Simulation summary

Calculations on Y3Ni2PdIn3 [P-62m] with r2SCAN yield a ΔE<sub>hull</sub> of 26 meV atom⁻¹, a cohesive energy of 4.31 eV per atom, a DOS at E<sub>F</sub> of 0.80 per eV per atom, a band-structure Sommerfeld coefficient γ<sub>band</sub> of 17.01 mJ/(mol K²) and a density of 7.44 g/cm^3.